| Crystal | Symmetry | Functional | Result |
|---|---|---|---|
| Al₂SSe₂ | Cm, monoclinic | TM | cell volume 231.9 Å³; number of atoms in the cell 10 |
| Cu₂SiTe₃ | Cm, monoclinic | PET-MAD-S 1.6 (machine-learned potential) | unit cell volume (12 atoms) 313.4 Å³; volume per atom 26.12 Å³ |
| α-copper(I) gallium oxide | - | r2SCAN+rVV10 | unit cell volume (hexagonal axes, Z = 3) 129.5 Å³; volume per atom 10.79 Å³ |
| GaIn3P4 | Pmn21 | DFT-r2SCAN | volume of the conventional unit cell 388.2 Å³; number of formula units Z 2 |
| 4H-germanium | - | DFT-r2SCAN | cell volume V (8 atoms) 182.9 Å³ |
| Rb₂SnSbH | P2₁/m, monoclinic | r2SCAN+rVV10 | unit cell volume 343.4 Å³; number of formula units Z 2 |
| tungstia | P4/nmm, tetragonal | DFT-PBEsol | conventional cell volume 109.8 Å³; number of formula units Z 2 |
| Sc₅GeSe₅ | C2/m, monoclinic | DFT-r2SCAN | unit cell volume (22 atoms) 486.0 Å³ |
| V64AgAl31C32 | P-6m2 | DFT-r2SCAN | unit cell volume (128 atoms) 1517 Å³; volume per atom 11.85 Å³ |
| carbon dioxide | Cc, monoclinic | TPSS | unit cell volume 194.6 Å³; number of atoms in the cell 24 |
| 1T'-molybdenum(IV) telluride | - | PBE+D3(BJ) | cell volume V (Z = 4) 290.9 Å³ |
| MnNiCo₆B₄ | Amm2, orthorhombic | DFT-r2SCAN | cell volume V (24 atoms) 210.4 Å³ |